Calculated properties

LaYGaSn (space group Amm2) by r²SCAN -> ΔE_hull 69 meV atom⁻¹, cohesive energy Ec 4.35 eV per atom, D(EF) 0.41 per eV per atom, band-structure Sommerfeld coefficient γ_band 3.88 mJ/(mol K²), D_calc 6.16 g/cm^3, E_form (SOC) -0.814 eV per atom
YIr2PdB (space group P4/mmm, no. 123) by r²SCAN -> ΔE_hull 53 meV atom⁻¹, cohesive energy Ec 6.47 eV per atom, D(EF) 0.15 per eV per atom, band-structure Sommerfeld coefficient γ_band 1.80 mJ/(mol K²), D_calc 13.02 g/cm^3, E_form (SOC) -0.711 eV per atom
La2Zn3Ga4Al (space group P-4m2, no. 115) by r²SCAN -> ΔE_hull 1 meV atom⁻¹, cohesive energy Ec 3.30 eV per atom, D(EF) 0.26 per eV per atom, band-structure Sommerfeld coefficient γ_band 6.2 mJ/(mol K²), D_calc 6.59 g/cm^3
CaLa5Ag4 (space group P4/mmm, no. 123) by r²SCAN -> ΔE_hull 42 meV atom⁻¹, cohesive energy Ec 3.51 eV per atom, D(EF) 0.95 per eV per atom, band-structure Sommerfeld coefficient γ_band 22.4 mJ/(mol K²), D_calc 6.33 g/cm^3
Cu14AuAs (space group Amm2) by r²SCAN -> ΔE_hull 58 meV atom⁻¹, cohesive energy Ec 3.75 eV per atom, D(EF) 0.32 per eV per atom, band-structure Sommerfeld coefficient γ_band 12.2 mJ/(mol K²), D_calc 9.84 g/cm^3, E_form (SOC) 0.044 eV per atom
Ti2CrNiIr2Ga2 (space group P-4m2) by r²SCAN -> ΔE_hull 30 meV atom⁻¹, cohesive energy Ec 5.33 eV per atom, D(EF) 0.51 per eV per atom, band-structure Sommerfeld coefficient γ_band 9.68 mJ/(mol K²), D_calc 11.01 g/cm^3, E_form (SOC) -0.649 eV per atom
Zr2TiNi3PdAs4 (space group Pm) by r²SCAN -> ΔE_hull 39 meV atom⁻¹, cohesive energy Ec 4.97 eV per atom, D(EF) 0.20 per eV per atom, band-structure Sommerfeld coefficient γ_band 5.2 mJ/(mol K²), D_calc 7.53 g/cm^3
Ca4LaAu5 (space group P4/mmm, no. 123) by r²SCAN -> ΔE_hull 43 meV atom⁻¹, cohesive energy Ec 3.76 eV per atom, D(EF) 0.68 per eV per atom, band-structure Sommerfeld coefficient γ_band 15.9 mJ/(mol K²), D_calc 8.82 g/cm^3, E_form (SOC) -0.830 eV per atom
Ca2Pd4Ga3Si (space group P-4m2, no. 115) by r²SCAN -> ΔE_hull 41 meV atom⁻¹, cohesive energy Ec 4.12 eV per atom, D(EF) 0.51 per eV per atom, band-structure Sommerfeld coefficient γ_band 12.1 mJ/(mol K²), D_calc 6.69 g/cm^3
ScMg3Ag2 (space group P63/mmc) by r²SCAN -> ΔE_hull 34 meV atom⁻¹, cohesive energy Ec 2.63 eV per atom, D(EF) 0.63 per eV per atom, band-structure Sommerfeld coefficient γ_band 8.88 mJ/(mol K²), D_calc 4.60 g/cm^3
AuBi (space group P63/mmc, no. 194) by r2SCAN+rVV10 -> ΔE_hull 0.0 meV atom⁻¹, cohesive energy Ec 3.18 eV per atom, D(EF) 0.41 per eV per atom, band-structure Sommerfeld coefficient γ_band 1.92 mJ/(mol K²), D_calc 13.37 g/cm^3, E_form (SOC) 0.037 eV per atom
BiNb6Te8 (space group P-3, no. 147) by r²SCAN -> ΔE_hull 80 meV atom⁻¹, cohesive energy Ec 4.38 eV per atom, D(EF) 0.43 per eV per atom, band-structure Sommerfeld coefficient γ_band 15.0 mJ/(mol K²), D_calc 8.07 g/cm^3, E_form (SOC) -0.457 eV per atom
La5RhGe2 (space group Pbam, no. 55) by r²SCAN -> ΔE_hull 13 meV atom⁻¹, cohesive energy Ec 4.92 eV per atom, D(EF) 0.68 per eV per atom, band-structure Sommerfeld coefficient γ_band 12.88 mJ/(mol K²), D_calc 6.69 g/cm^3
SrAs2 (space group Imma, no. 74) by r2SCAN+rVV10 -> ΔE_hull 112 meV atom⁻¹, cohesive energy Ec 3.52 eV per atom, D(EF) 0.24 per eV per atom, band-structure Sommerfeld coefficient γ_band 1.68 mJ/(mol K²), D_calc 5.01 g/cm^3
Ti4TaZn3 (space group P4/mmm) by r²SCAN -> ΔE_hull 41 meV atom⁻¹, cohesive energy Ec 4.05 eV per atom, D(EF) 0.60 per eV per atom, band-structure Sommerfeld coefficient γ_band 11.36 mJ/(mol K²), D_calc 7.35 g/cm^3, E_form (SOC) -0.162 eV per atom
GdCoSi3 (space group I4mm, no. 107) by r²SCAN -> ΔE_hull 0.0 meV atom⁻¹, cohesive energy Ec 5.16 eV per atom, D(EF) 0.30 per eV per atom, band-structure Sommerfeld coefficient γ_band 3.50 mJ/(mol K²), D_calc 6.39 g/cm^3
Cs3Ag2CaCl9 (space group P-3m1, no. 164) by r2SCAN+rVV10 -> ΔE_hull 40 meV atom⁻¹, cohesive energy Ec 3.31 eV per atom, D(EF) 0.31 per eV per atom, band-structure Sommerfeld coefficient γ_band 10.9 mJ/(mol K²), D_calc 3.84 g/cm^3
Nb5Mo4Cr (space group P4/mmm, no. 123) by r²SCAN -> ΔE_hull 57 meV atom⁻¹, cohesive energy Ec 5.87 eV per atom, D(EF) 0.70 per eV per atom, band-structure Sommerfeld coefficient γ_band 16.5 mJ/(mol K²), D_calc 9.15 g/cm^3
CoRh3Pt2 (space group C2/m, no. 12) by r²SCAN -> ΔE_hull 59 meV atom⁻¹, cohesive energy Ec 5.42 eV per atom, D(EF) 1.17 per eV per atom, band-structure Sommerfeld coefficient γ_band 16.56 mJ/(mol K²), D_calc 14.99 g/cm^3, E_form (SOC) -0.015 eV per atom
La8Ir4Pt (space group C2/m, no. 12) by r²SCAN -> ΔE_hull 10 meV atom⁻¹, cohesive energy Ec 5.84 eV per atom, D(EF) 0.76 per eV per atom, band-structure Sommerfeld coefficient γ_band 23.3 mJ/(mol K²), D_calc 8.47 g/cm^3, E_form (SOC) -0.755 eV per atom
Fe4Rh (space group I4/mmm, no. 139) by r²SCAN -> ΔE_hull 0.0 meV atom⁻¹, cohesive energy Ec 4.95 eV per atom, D(EF) 0.39 per eV per atom, band-structure Sommerfeld coefficient γ_band 4.60 mJ/(mol K²), D_calc 8.72 g/cm^3
Sc5Fe2Te2 (space group Cmcm, no. 63) by r²SCAN -> ΔE_hull 63 meV atom⁻¹, cohesive energy Ec 4.39 eV per atom, D(EF) 0.43 per eV per atom, band-structure Sommerfeld coefficient γ_band 9.18 mJ/(mol K²), D_calc 5.10 g/cm^3, E_form (SOC) -0.604 eV per atom
CaBi2RhO6 (space group P21/c, no. 14) by r²SCAN -> ΔE_hull 40 meV atom⁻¹, cohesive energy Ec 4.48 eV per atom, D(EF) 0.24 per eV per atom, band-structure Sommerfeld coefficient γ_band 5.5 mJ/(mol K²), D_calc 7.96 g/cm^3, E_form (SOC) -1.483 eV per atom
rock-salt hafnium carbide (HfC) by r²SCAN -> ΔE_hull 0.0 meV atom⁻¹, cohesive energy Ec 8.07 eV per atom, D(EF) 0.12 per eV per atom, band-structure Sommerfeld coefficient γ_band 0.54 mJ/(mol K²), D_calc 12.66 g/cm^3, E_form (SOC) -1.087 eV per atom [experiment: cohesive energy 8.05 eV per atom (cubic, atomization energy from thermochemical data at 298 K), Sommerfeld coefficient 0.75 mJ/(mol K²) (nearly stoichiometric, composition closest to 1:1), density 12.7 g/cm³ (face-centred cubic, theoretical density), formation enthalpy -226 kJ/mol (298 K)]
Nb2WSe2S4 (space group Cm, no. 8) by r2SCAN+rVV10 -> ΔE_hull 34 meV atom⁻¹, cohesive energy Ec 5.43 eV per atom, D(EF) 0.25 per eV per atom, band-structure Sommerfeld coefficient γ_band 5.40 mJ/(mol K²), D_calc 6.05 g/cm^3, E_form (SOC) -1.016 eV per atom
AgAu2GeTe4 (space group I-42m) by r2SCAN+rVV10 -> ΔE_hull 67 meV atom⁻¹, cohesive energy Ec 3.12 eV per atom, D(EF) 0.50 per eV per atom, band-structure Sommerfeld coefficient γ_band 9.44 mJ/(mol K²), D_calc 7.51 g/cm^3, E_form (SOC) -0.006 eV per atom
CsRb2CeI8 (space group P2/m) by r2SCAN+rVV10 -> ΔE_hull 34 meV atom⁻¹, cohesive energy Ec 2.97 eV per atom, D(EF) 0.35 per eV per atom, band-structure Sommerfeld coefficient γ_band 10.0 mJ/(mol K²), D_calc 4.60 g/cm^3, E_form (SOC) -1.431 eV per atom
MgCoB4 (space group Pbam, no. 55) by r²SCAN -> ΔE_hull 0.0 meV atom⁻¹, cohesive energy Ec 5.44 eV per atom, D(EF) 0.12 per eV per atom, band-structure Sommerfeld coefficient γ_band 1.68 mJ/(mol K²), D_calc 4.17 g/cm^3
FeNbTe5 (space group P21/m, no. 11) by r2SCAN+rVV10 -> ΔE_hull 37 meV atom⁻¹, cohesive energy Ec 3.73 eV per atom, D(EF) 0.37 per eV per atom, band-structure Sommerfeld coefficient γ_band 6.09 mJ/(mol K²), D_calc 6.85 g/cm^3, E_form (SOC) -0.263 eV per atom
EuSn (space group Cmcm) by r²SCAN -> ΔE_hull 0.0 meV atom⁻¹, cohesive energy Ec 3.53 eV per atom, D(EF) 0.68 per eV per atom, band-structure Sommerfeld coefficient γ_band 3.20 mJ/(mol K²), D_calc 6.97 g/cm^3, E_form (SOC) -0.813 eV per atom
Ti6IrZn5 (space group Cmmm, no. 65) by r²SCAN -> ΔE_hull 44 meV atom⁻¹, cohesive energy Ec 3.90 eV per atom, D(EF) 0.56 per eV per atom, band-structure Sommerfeld coefficient γ_band 15.8 mJ/(mol K²), D_calc 7.38 g/cm^3, E_form (SOC) -0.356 eV per atom
ScHf2Mn9 (space group P1, no. 1) by r²SCAN -> ΔE_hull 56 meV atom⁻¹, cohesive energy Ec 3.90 eV per atom, D(EF) 0.70 per eV per atom, band-structure Sommerfeld coefficient γ_band 19.8 mJ/(mol K²), D_calc 7.71 g/cm^3, E_form (SOC) -0.080 eV per atom